Calculated properties

crystal & symmetry & theory & result \\
\hline
Co$_9$ZrMg$_2$ & R$\bar{3}$m & r²SCAN & logarithmic derivative of the magnetic moment with respect to volume 0.72; bulk modulus (K) 150 GPa \\
CuLiPb$_2$S$_2$F$_2$ & P$\bar{4}$m2 & SevenNet-0 (machine-learned potential) & modulus of rigidity (Hill average) 20.26 GPa; Hill-averaged Young's modulus 54.15 GPa; elastic constant C$_{11}$ 88.70 GPa; elastic constant C$_{12}$ 38.89 GPa; elastic constant C$_{13}$ 42.63 GPa; elastic constant C$_{33}$ 72.63 GPa \\